According to r²SCAN, La21Mn8C12Bi7 (Fm-3m, No. 225) has an average La Bader charge of 1.44 e, an average Mn Bader charge of 0.45 e, an average C Bader charge of -1.79 e and an average Bi Bader charge of -1.76 e.